crystal, space group, system, theory, result
MnGa, "P2₁3, #198", at p = 5 GPa, HSE, density of states within about 0.2 eV of the Fermi level 0.619 states/eV per atom; spin polarisation near the Fermi level -47.90 %; largest spin moment on one atom 3.855 μB
HfZrZnIn, P4mm, -, SCAN, density of states within about 0.2 eV of the Fermi level 0.816 states/eV per atom; mean Fermi velocity 3.076 10⁵ m/s
Zr₂TiRh₃(0 0 1) surface, "Immm, #71", 7.3 Å thick film, r²SCAN, density of states within about 0.2 eV of the Fermi level 0.629 states/eV per atom
Ta6GeSi2, P-62m, -, GGA-PBEsol, density of states within about 0.2 eV of the Fermi level 0.858 states/eV per atom
Zr3Rh2PdAl3, P-62m, -, r²SCAN+SOC, density of states within about 0.2 eV of the Fermi level 0.445 states/eV per atom
TaPd2In, P4/mmm, -, vdW-DF-cx, density of states within about 0.2 eV of the Fermi level 0.739 states/eV per atom; mean Fermi velocity 3.694 10⁵ m/s
Ni₂AuGa, "P4/mmm, #123", "(001) biaxial strain, ε = +1.2%", GGA-PBEsol, "density of states within about 0.2 eV of the Fermi level 0.431 states/eV per atom; mean Fermi velocity 2.341 10⁵ m/s; energy relative to the unstrained cell 1.940 meV/atom; mean in-plane stress, positive in tension 2.073 GPa"
PtNi₆Cu, "P4/mmm, #123", -, HSE, density of states within about 0.2 eV of the Fermi level 0.304 states/eV per atom; spin polarisation near the Fermi level -36.81 %; largest spin moment on one atom 1.146 μB
LaAg₃Al, "I4mm, #107", -, OFR2, density of states within about 0.2 eV of the Fermi level 0.774 states/eV per atom
Ca₂Au₂PBi, "P3m1, #156", at p = 4 GPa, r²SCAN, density of states within about 0.2 eV of the Fermi level 0.080 states/eV per atom
Pd₂AgCu₂In, "P6̄m2, #187", at p = 8 GPa, GGA-PBEsol, density of states within about 0.2 eV of the Fermi level 0.349 states/eV per atom
IrCuZnAl, "I4̄m2, #119", fixed IrCuZnGa cell, r²SCAN, density of states within about 0.2 eV of the Fermi level 0.284 states/eV per atom; mean Fermi velocity 7.697 10⁵ m/s